Calculated properties

Within r2SCAN meta-GGA, In6TlNa2 (space group No. 166) is found to have an energy above hull of 36 meV/atom, a cohesive energy of 2.21 eV/atom, a states at Fermi level of 0.38 per eV per atom, an unenhanced Sommerfeld coefficient of 8.01 mJ/(mol K²), a density of 6.48 g/cm³ and a formation energy with spin-orbit coupling of -0.137 eV/atom.

Zr2FeIr2CuAl2 (space group P-4m2) was studied in r2SCAN meta-GGA, where its energy above hull equals 77 meV/atom, its cohesive energy equals 5.86 eV/atom, its states at Fermi level equals 0.53 per eV per atom, its unenhanced Sommerfeld coefficient equals 10.00 mJ/(mol K²), its density equals 9.98 g/cm³ and its formation energy with spin-orbit coupling equals -0.685 eV/atom.

Cr5Rh6Ge (space group Immm) was studied in r2SCAN meta-GGA, where its energy above hull equals 0.0 meV/atom, its cohesive energy equals 4.75 eV/atom, its states at Fermi level equals 0.74 per eV per atom, its unenhanced Sommerfeld coefficient equals 21.0 mJ/(mol K²) and its density equals 9.65 g/cm³.

Mg13Sc11 (space group No. 65) was studied in r2SCAN meta-GGA, where its energy above hull equals 1 meV/atom, its cohesive energy equals 2.81 eV/atom, its states at Fermi level equals 0.80 per eV per atom, its unenhanced Sommerfeld coefficient equals 45.1 mJ/(mol K²) and its density equals 2.41 g/cm³.

Within r2SCAN meta-GGA, Sc3MgHf2 (space group P4/mmm) is found to have an energy above hull of 38 meV/atom, a cohesive energy of 4.40 eV/atom, a states at Fermi level of 1.03 per eV per atom, an unenhanced Sommerfeld coefficient of 14.52 mJ/(mol K²), a density of 6.10 g/cm³ and a formation energy with spin-orbit coupling of 0.017 eV/atom.

OsScGe (space group No. 189) was studied in r2SCAN meta-GGA, where its energy above hull equals 0.0 meV/atom, its cohesive energy equals 6.04 eV/atom, its states at Fermi level equals 0.23 per eV per atom, its unenhanced Sommerfeld coefficient equals 1.62 mJ/(mol K²), its density equals 10.62 g/cm³ and its formation energy with spin-orbit coupling equals -0.683 eV/atom.

CdHg4Se5 (space group No. 119) was studied in r²SCAN+rVV10, where its energy above hull equals 22 meV/atom, its cohesive energy equals 2.11 eV/atom, its states at Fermi level equals 0.004 per eV per atom, its unenhanced Sommerfeld coefficient equals 0.1 mJ/(mol K²), its density equals 7.53 g/cm³ and its formation energy with spin-orbit coupling equals -0.337 eV/atom.

Zn3AuBa2 (space group No. 69) was studied in r2SCAN meta-GGA, where its energy above hull equals 33 meV/atom, its cohesive energy equals 2.38 eV/atom, its states at Fermi level equals 0.56 per eV per atom, its unenhanced Sommerfeld coefficient equals 7.86 mJ/(mol K²), its density equals 6.59 g/cm³ and its formation energy with spin-orbit coupling equals -0.399 eV/atom.